{"compound": "BiLiO8W2", "space_group": "P2/c", "method": "r²SCAN shifted to the HSE06 gap", "real part of the refractive index at 589 nm with the electric field 7° off the a axis": 2.28, "refractive index for 589 nm light polarised parallel to the b-axis": 2.29, "n(589 nm) nearly ⊥ ab": 2.44}
{"compound": "RbCrReO6", "space_group": "C2", "method": "HSE06", "magnitude of the largest Cr magnetic moment within atomic spheres [μ_B]": 1.71}
{"compound": "Rb3NbPo4", "space_group": "I-43m", "method": "r²SCAN+rVV10", "convex hull distance ΔE_hull [meV per atom]": 31, "E_coh [eV per atom]": 3.10, "mass per unit volume [g/cm³]": 5.63, "formation energy per atom including spin-orbit coupling [eV per atom]": -0.640}
{"compound": "H6HfK2", "space_group": "P-62m", "system": "tantalum on the hafnium site", "method": "r²SCAN with HSE06 band edges", "zero-phonon energy for hole capture at a centre of charge 0 [eV]": 3.97, "structural relaxation energy after a defect of charge 0 captures a hole [eV]": 0.35, "mean phonon energy of the q → q + 1 hole-capture transition with q = 0 [meV]": 138, "classical NMP hole-capture barrier (initial charge state 0) [eV]": 9.43, "free-to-bound emission peak (radiative hole capture, initial q = 0) [eV]": 3.62, "luminescence band width at room temperature for capture of a hole by the defect with charge 0 [eV]": 0.52}
{"compound": "GaLiSSe", "space_group": "I212121", "method": "SevenNet-l3i5 (machine-learned potential)", "lowest zone-centre optic mode frequency (negative when imaginary) [cm^-1]": 80.68}
{"compound": "P63/mmc BN(0001) on P63/m Si3N4(10-10)", "method": "r²SCAN+rVV10 with HSE06 band edges", "VBO (BN − Si3N4) [eV]": -0.604, "CBO (BN − Si3N4) [eV]": -0.877}
{"compound": "Al12CoMg16", "space_group": "Cm", "method": "r2SCAN", "Bader volume averaged over Mg sites [Å^3]": 7.8, "Bader volume averaged over Co sites [Å^3]": 33.8, "Bader volume averaged over Al sites [Å^3]": 33.0}
{"compound": "CoPt4Ni3Si8", "space_group": "Pm", "system": "neutral Pt vacancy (site 1 of 4), 32-atom cell, from the pure elements", "method": "HSE06", "remark": "doubtful: it includes the strain energy of another functional's geometry", "ΔEf [eV]": 2.60}
{"compound": "amorphous Hf–Si–O (16.7 at.% Hf, 16.7 at.% Si and 66.7 at.% O)", "system": "oxygen monovacancy, mean value for the sites sampled", "method": "HSE06", "remark": "this method missed its lab check; a learned potential made the glass; only 5 of 12 sites gave a value", "vertical transition level (-1 → -2) relative to the valence band maximum [eV]": 6.50, "E_CBM − ε_vert(-1→-2) [eV]": -0.58}
{"compound": "MnCr2VO6", "space_group": "P1", "method": "r²SCAN+U", "electron effective mass along an axis tilted 13 degrees from [1−11] [m_e]": 3.1, "electron effective mass along an axis tilted 18 degrees from [1−1−1] [m_e]": 4.3, "electron effective mass along an axis tilted 6 degrees from [11−1] [m_e]": 6.5}
{"compound": "Ca2Hf7O16", "space_group": "P-31c", "method": "r2SCAN", "electron polaron level below the CBM [eV]": 2.31, "electron self-trapping energy [eV]": 1.07, "energy level below the CBM of an electron self-trapped on Hf [eV]": 2.31}
{"compound": "ordered Mg0.875Cd0.125O", "space_group": "R-3m", "method": "PET-OMat-S+D3(BJ) (machine-learned potential)", "V/N [Å^3/atom]": 9.8}
{"compound": "Sr2Pb3O8", "space_group": "C2/m", "method": "r2SCAN", "b-axis electron effective mass [m_e]": 0.35, "electron effective mass along an axis tilted 16 degrees from [10−1] [m_e]": 0.40, "electron effective mass along an axis tilted 26 degrees from [101] [m_e]": 0.42}
{"compound": "F5FrPb2", "space_group": "I4/mmm", "method": "r²SCAN+rVV10 shifted to the HSE06 gap", "photon energy at which the direct absorption coefficient reaches 1 μm⁻¹ [eV]": 4.73, "theoretical E_onset − Eg [eV]": 0.00, "photon energy at which the direct absorption coefficient reaches 10 μm⁻¹ [eV]": 5.13, "absorption coefficient at 589 nm from direct transitions [per μm]": 0.00, "ideal solar cell efficiency for a 0.5 μm thick absorber with direct absorption only [%]": 0.0}
{"compound": "beta-BW", "space_group": "Cmcm", "system": "dilute carbon on the boron site", "method": "r2SCAN", "enthalpy of solution at saturation [eV]": 2.67, "volume change of the host lattice [Å³ per solute atom]": -0.9}
{"compound": "InP(100) [F-43m]/LaAsTe(101) [Pnma] junction", "method": "r²SCAN+rVV10 with HSE06 band edges", "VBO (InP − LaAsTe) [eV]": -0.469, "CBO (InP − LaAsTe) [eV]": 0.458}